Computed values

Q: What does r²SCAN+rVV10 give for MoTe2 (molybdenum ditelluride) (space group No. 31)?
A: The unit cell volume (12 atoms) is 312.5 Å³.

Q: What does PET-OMat-S (machine-learned potential) give for Mn1 Zn3 (space group No. 123) (remark: doubtful)?
A: The unit cell volume is 51.74 Å³, the number of formula units Z is 1 and the volume per atom is 12.93 Å³.

Q: What does r²SCAN give for rock-salt YS (space group Fm-3m)?
A: The unit cell volume is 168.7 Å³ and the number of atoms in the cell is 8.

Task: estimate the r²SCAN+U result for Al1 Ni1 O2 (space group No. 11).
Answer: volume of the unit cell 79.12 Å³, number of formula units Z 2 and volume per atom 9.890 Å³

Q: What does MACE-MPA-0 (machine-learned potential) give for Ba2 O9 Sr1 Ti3 (space group No. 38)?
A: The cell volume V is 392.6 Å³, the number of atoms in the cell is 30 and the volume per atom is 13.09 Å³.

Task: estimate the r²SCAN+rVV10 result for Cl2 I4 Mg1 Zr2 (space group No. 164).
Answer: unit cell volume 252.7 Å³, number of formula units Z 1 and volume per atom 28.08 Å³

Q: What does r²SCAN give for Au3 Br6 Cs1 K2 (space group No. 12)?
A: The volume of the conventional unit cell (24 atoms) is 1157 Å³.

Q: What does GGA-PBEsol give for CaLaRh2 (space group Fm-3m)?
A: The volume of the unit cell (Z = 4) is 327.1 Å³ and the volume per atom is 20.45 Å³.

Task: estimate the r²SCAN result for Cr3 Fe4 (space group No. 139).
Answer: conventional cell volume (14 atoms) 170.9 Å³

Q: What does r²SCAN+rVV10 give for Cu2 Mg1 Se2 Si1 Te2 (space group No. 5)?
A: The cell volume (16 atoms) is 390.6 Å³ and the volume per atom is 24.41 Å³.

Q: What does r²SCAN give for Fe1 Pt8 (space group No. 139)?
A: The cell volume V is 270.2 Å³, the number of formula units Z is 2 and the volume per atom is 15.01 Å³.

Task: estimate the HSE result for ordered AlSb0.75P0.25 (space group No. 215).
Answer: unit cell volume 214.9 Å³ and number of atoms in the cell 8

Task: estimate the GGA-PBEsol result for RhNi4Al5 (space group P4/mmm).
Answer: unit cell volume 120.3 Å³, number of formula units Z 1 and volume per atom 12.03 Å³

Task: estimate the r²SCAN result for Al2 Cu2 Ir1 Pd1 Zr2 (space group No. 115).
Answer: unit cell volume (Z = 1) 125.4 Å³

Task: estimate the GGA-PBEsol result for Bi1 La4 Sb2 Te1 (space group No. 2).
Answer: conventional cell volume 539.7 Å³ and number of atoms in the cell 16

Q: What does MACE-MPA-0 (machine-learned potential) give for RuSe2 (ruthenium diselenide) (space group No. 205)?
A: The cell volume V is 218.1 Å³, the number of formula units Z is 4 and the volume per atom is 18.18 Å³.

Task: estimate the r²SCAN result for Ge4 Mn1 Rh3 Sr2 (space group No. 115).
Answer: volume of the unit cell (10 atoms) 191.0 Å³ and volume per atom 19.10 Å³

Task: estimate the PET-MAD-S 1.6+D3(BJ) (machine-learned potential) result for Ag1 Br4 Sc1 (space group No. 10).
Answer: unit cell volume (Z = 1) 170.0 Å³ and volume per atom 28.34 Å³

Q: What does r²SCAN give for Au1 Si1 Y2 (space group No. 11)?
A: The volume of the conventional unit cell (Z = 2) is 187.0 Å³.

Task: estimate the r²SCAN result for Fe13Pt3 (space group Pm-3m).
Answer: unit cell volume (16 atoms) 202.7 Å³

Q: What does HSE give for Bi2 Fe1 O6 Sn1 (space group No. 14)?
A: The unit cell volume (20 atoms) is 259.0 Å³.

Task: estimate the PET-MAD-S 1.6 (machine-learned potential) result for inverse spinel magnesium orthotitanate (space group No. 74).
Answer: unit cell volume 300.1 Å³ and number of formula units Z 4

Task: estimate the PBE+D3 result for ordered In0.5Ga0.5Te (space group No. 160).
Answer: volume of the unit cell (hexagonal axes, 12 atoms) 409.6 Å³

Q: What does r²SCAN give for La5PdAg4 (space group P4/mmm)?
A: The unit-cell volume (Z = 1) is 271.3 Å³.